Calculated properties

* CrRh2Te4 (C2/m): r²SCAN rms displacement along one axis at 298 K (Cr) 0.095 Å, rms displacement along one axis at 298 K (Rh) 0.083 Å, rms displacement along one axis at 298 K (Te) 0.086 Å
* CaUO3 (Pmma): r²SCAN+U nearest neighbours (U–O) 2.16 Å, nearest neighbours (Ca–O) 2.31 Å
* BaMg3Ni (Pm-3m): r²SCAN magnetisation 0.033 T, spin polarisation at Fermi level 53 %
* YMn2PaO8 (C2): r²SCAN+U electron mass (at 13° from the normal to the ab plane) 1.0 m_e, electron mass (at 13° from a) 1.9 m_e, electron mass (along b) 4.4 m_e
* BaP2Pd4 (P42/mnm): r²SCAN nearest neighbours (Pd–P) 2.40 Å, nearest neighbours (Ba–P) 3.19 Å
* FNaO4SZn (C2/c): r²SCAN highest phonon frequency 1193 cm-1, highest longitudinal phonon frequency at gamma 1193 cm-1
* Ba2Co4O11Pr2 (P2/m): HSE06 (remark: 4f levels left out) theoretical band gap 0.0 eV
* B4Cd2Zr3 (R3m): r²SCAN net moment 0.0 μB/atom
* Au2CaIn2 (Pnma): r²SCAN field gradient Vzz (Ca) 1.04 ×10²¹ V/m², field gradient's asymmetry (Ca) 0.01, quadrupole coupling size (Ca) 1.02 MHz, highest NQR line (Ca) 0.219 MHz
* Ag2FeSnS4 (I-42m), at 300 K: r²SCAN lattice thermal conductivity (a) 1.6 W/(m K), lattice thermal conductivity (b) 1.6 W/(m K), lattice thermal conductivity (c) 0.96 W/(m K)
* HfLa2O6Sr (R-3): r²SCAN lowest optical phonon at the zone centre (negative if imaginary) 108.8 cm⁻¹, mean electronic relative permittivity 4.096, long-wavelength refractive index (mean over directions) 2.024, birefringence (extraordinary less ordinary index) -0.050
* SnGe2As3 (C2/m): r²SCAN+rVV10 shear modulus 22 GPa, Young's modulus 54 GPa